DFT-r2SCAN predicts that YZrMn4Ge4 in P4/mmm has a maximum magnetic moment on an individual atom of 3.41 Bohr magnetons, a magnetisation μ0M of 0.00 T, an absolute spin polarisation at the Fermi level of 0.00 % and an energy change from FM to the most stable non-FM ordering of -33 meV per magnetic atom. DFT-r2SCAN gives Mn3Ni in P4/mmm (remark: the magnetic order is undecided) a maximum magnetic moment on an individual atom of 3.83 Bohr magnetons, a magnetisation μ0M of 1.02 T, an absolute spin polarisation at the Fermi level of 16 % and an energy change from FM to the most stable non-FM ordering of -137 meV per magnetic atom. DFT-PBEsol gives Hf2TiTc in Fm-3m (remark: the magnetic order is undecided) a maximum magnetic moment on an individual atom of 0.91 Bohr magnetons, a magnetisation μ0M of 0.00 T, an absolute spin polarisation at the Fermi level of 0.00 % and an energy change from FM to the most stable non-FM ordering of -1 meV per magnetic atom. r2SCAN+rVV10 predicts that Y2NiSnSe6 in Pnma has a maximum magnetic moment on an individual atom of 0.60 Bohr magnetons, a magnetisation μ0M of 0.00 T, an absolute spin polarisation at the Fermi level of 0.00 % and an energy change from FM to the most stable non-FM ordering of -10 meV per magnetic atom. DFT-r2SCAN predicts that TiV5 in C2/m has a maximum magnetic moment on an individual atom of 1.57 Bohr magnetons, a magnetisation μ0M of 0.00 T and an absolute spin polarisation at the Fermi level of 0.00 %. DFT-r2SCAN predicts that Zr3Ti2Mn3 in P6_3/mcm has a maximum magnetic moment on an individual atom of 3.30 Bohr magnetons, a magnetisation μ0M of 0.35 T, an absolute spin polarisation at the Fermi level of 1 % and an energy change from FM to the most stable non-FM ordering of 59 meV per magnetic atom. DFT-r2SCAN predicts that Mn7Fe in Im-3m has a maximum magnetic moment on an individual atom of 3.61 Bohr magnetons, a magnetisation μ0M of 0.52 T and an absolute spin polarisation at the Fermi level of 32 %. r2SCAN+U predicts that ZnNiGeO4 in P4_122 has a maximum magnetic moment on an individual atom of 1.68 Bohr magnetons, a magnetisation μ0M of 0.00 T and an energy change from FM to the most stable non-FM ordering of -3 meV per magnetic atom. DFT-r2SCAN predicts that Gd2Fe2CP2 in C2/m has a maximum magnetic moment on an individual atom of 6.99 Bohr magnetons, a magnetisation μ0M of 0.00 T, an absolute spin polarisation at the Fermi level of 0.00 % and an energy change from FM to the most stable non-FM ordering of -43 meV per magnetic atom.